At the r²SCAN level, W2Gd2O9 (No. 14) shows an effective mass of electrons of 4.80 m0.

According to r2SCAN+rVV10, Bi2Rb3Br3Cl6 (No. 150) has an effective mass of electrons of 0.81 m0.

At the r2SCAN+rVV10 level, K8I3BrCl4 (No. 166) shows an effective mass of electrons of 0.41 m0.

According to r2SCAN+rVV10, InZnBr3 (No. 1) has an effective mass of electrons of 0.67 m0.

According to r2SCAN+U, LaV(PO4)2 (C2/m) has an effective mass of electrons of 4.80 m0.

According to LDA, Pb4H6Cl10Si4 (P-1) (at 1.5 GPa) has an effective mass of electrons of 0.76 m0.

According to rev-vdW-DF2, LaRb2CsI6 (No. 146) (remark: doubtful) has an effective mass of electrons of 3.28 m0.

According to r²SCAN, Hg3Mg2Te5 (No. 119) has an effective mass of electrons of 0.07 m0.

At the r²SCAN level, TlNa3I4 (No. 65) shows an effective mass of electrons of 0.50 m0.

At the r2SCAN+rVV10 level, Cs3LiPu2Se6 (C2/m) shows an effective mass of electrons of 6.70 m0.

According to r2SCAN+rVV10, KLiPa2S6 (R3) has an effective mass of electrons of 13.00 m0.

According to PBEsol, magnesium orthogermanate (No. 139) (pressurized to 16 GPa) has an effective mass of electrons of 0.32 m0.